{"formula": "Ni5Pt7", "sg": "C2/m", "xc": "r2SCAN", "total magnetic moment [μB per formula unit]": 6.8}
{"formula": "Na2Pb2O5", "sg": "P21/m", "xc": "r2SCAN", "total magnetic moment [μB per formula unit]": 0.00}
{"formula": "Cu8RhB8C31N32", "sg": "P1", "xc": "r2SCAN", "remark": "the magnetic order is undecided", "total magnetic moment [μB per formula unit]": 1.00}
{"formula": "Mg3(PO4)2 (tribasic magnesium phosphate)", "sg": "Cmce", "xc": "r2SCAN", "total magnetic moment [μB per formula unit]": 0.00}
{"formula": "Pb2ZnSF4", "sg": "Pm", "xc": "r2SCAN", "total magnetic moment [μB per formula unit]": 0.00}
{"formula": "KNdCuWO6", "sg": "P21", "xc": "HSE06", "remark": "4f moments left out", "total magnetic moment [μB per formula unit]": 0.00}
{"formula": "Na13Ca2U2P3", "sg": "P-3m1", "xc": "r2SCAN", "total magnetic moment [μB per formula unit]": 0.00}
{"formula": "D022 tantalum trialuminide", "xc": "r2SCAN", "total magnetic moment [μB per formula unit]": 0.00}
{"formula": "Ru5NiIr5Co", "sg": "Imm2", "xc": "r2SCAN", "remark": "another spin order may be lower", "total magnetic moment [μB per formula unit]": 2.28}
{"formula": "AlPO4 (aluminum orthophosphate)", "sg": "P-1", "xc": "r2SCAN", "total magnetic moment [μB per formula unit]": 0.00}
{"formula": "SrBr2", "sg": "P4/n", "xc": "r2SCAN", "total magnetic moment [μB per formula unit]": 0.00}
{"formula": "B2 CoFe", "sg": "Pm-3m", "xc": "r2SCAN", "total magnetic moment [μB per formula unit]": 4.80}
{"formula": "Na3Co5O8", "sg": "R-3m", "xc": "r2SCAN+U", "total magnetic moment [μB per formula unit]": 0.00}
{"formula": "Ba3Tb2O5Cl2", "sg": "I4/mmm", "xc": "HSE06", "remark": "other calculations of this phase find no net moment", "total magnetic moment [μB per formula unit]": 12.0}
{"formula": "La12Co6Te", "sg": "Im-3", "xc": "r2SCAN", "total magnetic moment [μB per formula unit]": 0.61}
{"formula": "Ca4FeNi2C5", "sg": "C2/m", "xc": "r2SCAN", "remark": "not the ground state", "total magnetic moment [μB per formula unit]": 2.73}
{"formula": "Tl2MnGeSe4", "sg": "I-42m", "xc": "r2SCAN+rVV10", "total magnetic moment [μB per formula unit]": 0.00}
{"formula": "PbVO2H", "sg": "P4/mmm", "xc": "HSE06", "remark": "not the ground state", "total magnetic moment [μB per formula unit]": 2.0}
{"formula": "Ba3MnGe5O14", "sg": "P321", "xc": "PBE+U", "remark": "another spin order may be lower", "total magnetic moment [μB per formula unit]": 4.99}
{"formula": "VNi15Sn4", "sg": "P4/mmm", "xc": "r2SCAN", "total magnetic moment [μB per formula unit]": 0.00}
{"formula": "TiVTaS6", "sg": "P3m1", "xc": "BEEF-vdW", "remark": "doubtful: it relaxed to a cell whose proportions differ from the given one's by over 8%; another spin order may be lower", "total magnetic moment [μB per formula unit]": 1.02}
{"formula": "Sc3BN", "sg": "P3m1", "xc": "r2SCAN", "total magnetic moment [μB per formula unit]": 0.00}
{"formula": "RuPd2Au6", "sg": "Immm", "xc": "AM05", "remark": "doubtful; another spin order may be lower", "total magnetic moment [μB per formula unit]": 2.19}
{"formula": "corundum-type titanium sesquioxide", "xc": "r2SCANh", "remark": "in its own antiferromagnetic order", "total magnetic moment [μB per formula unit]": 0.00}
{"formula": "CoAu", "sg": "P4/nmm", "xc": "LDA", "remark": "another spin order may be lower", "total magnetic moment [μB per formula unit]": 1.61}
{"formula": "Ga35AlN36", "sg": "P3m1", "xc": "r2SCANh", "total magnetic moment [μB per formula unit]": 0.00}
{"formula": "TiHf2VO8", "sg": "Pmmm", "xc": "r2SCAN", "remark": "another spin order may be lower", "total magnetic moment [μB per formula unit]": 1.00}
{"formula": "Au2SbSe3", "sg": "P-3m1", "xc": "r2SCAN+rVV10", "total magnetic moment [μB per formula unit]": 0.00}
{"formula": "EuIn2As2", "sg": "P63/mmc", "xc": "PBEsol", "total magnetic moment [μB per formula unit]": 7.0}
{"formula": "Fe7Co5PtNi", "sg": "P4mm", "xc": "r2SCAN", "remark": "another spin order may be lower", "total magnetic moment [μB per formula unit]": 31.31}
{"formula": "MnSb2O6 (manganese antimonate)", "sg": "P42/mnm", "xc": "r2SCAN", "total magnetic moment [μB per formula unit]": 0.00}
{"formula": "Sc3FeBC3", "sg": "Cm", "xc": "PBE", "remark": "another spin order may be lower", "total magnetic moment [μB per formula unit]": 1.10}